{"compound": "hexagonal diamond Si", "method": "r2SCAN+rVV10", "unit cell volume [Å³]": 80.08, "number of atoms in the cell": 4}
{"compound": "AuSbS2", "space_group": "Pnma", "method": "MACE-MPA-0+D3(BJ) (machine-learned potential)", "unit cell volume (Z = 4) [Å³]": 368.2}
{"compound": "ZrGe2N4", "space_group": "R-3", "method": "r2SCAN", "unit cell volume (hexagonal axes) [Å³]": 1741, "number of atoms in the cell": 126, "volume per atom [Å³]": 13.82}
{"compound": "rutile NiF2", "space_group": "P42/mnm", "method": "SevenNet-0 (machine-learned potential)", "unit cell volume (Z = 2) [Å³]": 68.86}
{"compound": "Pr3NbO4I6", "space_group": "P63/m", "method": "r2SCAN+rVV10", "unit cell volume [Å³]": 775.0, "number of atoms in the cell": 28}
{"compound": "HfGe", "space_group": "Fm-3m", "method": "PBEsol", "unit cell volume (8 atoms) [Å³]": 154.8}
{"compound": "Ca3TaAs3O", "space_group": "Pnma", "method": "r2SCAN", "unit cell volume [Å³]": 783.0, "number of atoms in the cell": 32, "volume per atom [Å³]": 24.47}
{"compound": "AlBNP", "space_group": "Cm", "method": "PET-MAD-S 1.6 (machine-learned potential)", "unit cell volume (16 atoms) [Å³]": 189.9}
{"compound": "MnRe2O8", "space_group": "P-3m1", "method": "r2SCAN+U", "unit cell volume (11 atoms) [Å³]": 187.6, "volume per atom [Å³]": 17.05}
{"compound": "Sn3VN", "space_group": "C2/m", "method": "r2SCAN", "remark": "doubtful: the cells may differ in a second way, such as a distortion that only some of them made, so their differences needn't come from the stated change", "unit cell volume [Å³]": 428.4, "number of atoms in the cell": 20}
{"compound": "Ni3Ag6In2", "space_group": "C2/m", "method": "r2SCAN+rVV10", "unit cell volume (Z = 2) [Å³]": 344.2, "volume per atom [Å³]": 15.64}
{"compound": "RbK3S2", "space_group": "P-4m2", "method": "GAM", "unit cell volume [Å³]": 217.8, "number of formula units Z": 1}